Simulation summary

Crystal, Functional, Remark, Cahill-Watson-Pohl minimum thermal conductivity at room temperature [W/mK], Glass-limit thermal conductivity from Cahill's formula for T ≫ ΘD [W/mK], Longitudinal sound velocity [km/s], Shear wave velocity [km/s]
non-crystalline Si0.91Ca0.09O1.184N0.484, r2SCAN+rVV10, a learned potential made the glass, 1.2, 1.6, 7.26, 4.18
non-crystalline In16Ge46Se38, r2SCAN+rVV10, a learned potential made the glass; its conductivities tend to be high, 0.43, 0.45, 3.34, 1.83